DFT results

Compound & Symmetry & Method & Remark & Result \\
\hline
As$_{3}$SSc$_{4}$ & Cmmm, orthorhombic & SevenNet-l3i5 (machine-learned potential) & - & conventional cell volume 323.2 Å³; number of atoms in the cell 16 \\
Al$_{2}$AsBP$_{2}$ & P3m1, trigonal & PET-MAD-S 1.6+D3(BJ) (machine-learned potential) & - & conventional cell volume 108.7 Å³; number of atoms in the cell 6 \\
TiSi10P12 & P3m1 & DFT-r2SCAN & - & conventional cell volume (Z = 1) 481.6 Å³ \\
O$_{2}$SnZn & P4mm, tetragonal & MACE-MPA-0+D3(BJ) (machine-learned potential) & doubtful: it relaxed to a cell whose proportions differ from the given one's by over 8% & conventional cell volume 66.01 Å³; number of atoms in the cell 4; volume per atom 16.50 Å³ \\
aluminum tantalate (AlTaO$_{4}$) & P1, triclinic & SevenNet-l3i5 (machine-learned potential) & - & conventional cell volume (24 atoms) 308.7 Å³ \\
CPbSi & Imm2, orthorhombic & PET-OMat-S (machine-learned potential) & - & conventional cell volume 230.8 Å³; number of formula units Z 4 \\
Sr2FeOsO6 & P4/mmm & DFT-PBE & - & conventional cell volume (Z = 1) 124.2 Å³; volume per atom 12.42 Å³ \\
Al$_{2}$Au$_{2}$SSe$_{3}$ & C2, monoclinic & DFT-r2SCAN & - & conventional cell volume 378.1 Å³; number of formula units Z 2; volume per atom 23.63 Å³ \\
carbon (C) & C2/m, monoclinic & MEAM (force field) & doubtful: it relaxed to a cell whose proportions differ from the given one's by over 8% & conventional cell volume (12 atoms) 72.22 Å³; volume per atom 6.018 Å³ \\
beta-copper pyrophosphate & C2/m, monoclinic & DFT-PBEsol & not the ground state & conventional cell volume 243.6 Å³; number of atoms in the cell 22 \\
AlGa$_{7}$N$_{4}$P$_{4}$ & P3m1, trigonal & r2SCAN-L & - & conventional cell volume 248.6 Å³; number of formula units Z 1; volume per atom 15.54 Å³ \\
Ba$_{2}$Na$_{2}$OTe$_{2}$ & I4/mmm, tetragonal & r2SCAN+rVV10 & - & conventional cell volume 415.8 Å³; number of atoms in the cell 14 \\
AsISe & C2/m, monoclinic & r2SCAN+rVV10 & - & conventional cell volume 349.2 Å³; number of formula units Z 4 \\
PbWF6 & Fm-3m & MS-PBEl & - & conventional cell volume (32 atoms) 711.0 Å³; volume per atom 22.22 Å³ \\
Ru3Sn7 & Im-3m & PET-OMat (a learned potential that was trained on PBE), at its own relaxed structure and not DFT's & - & conventional cell volume (Z = 4) 847.6 Å³; volume per atom 21.19 Å³ \\
AsC$_{2}$SiTi$_{4}$ & P-6m2, hexagonal & DFT (LDA) & - & conventional cell volume 99.81 Å³; number of formula units Z 1; volume per atom 12.48 Å³ \\